| crystal | space group | theory | result |
|---|---|---|---|
| Ba₂TlIn | Amm2 | DFT (r2SCAN) | electrons per atom (filled shells, In 5s) 1.5; band centre from the Fermi level (filled shells, In 5s) -5.02 eV; electrons per atom (filled shells, In 5p) 2.7; band centre from the Fermi level (filled shells, In 5p) -1.33 eV |
| cubic platinum diphosphide (100) grown on c-BN(100) | - | r²SCAN+rVV10 | shortest distance across 1.62 Å |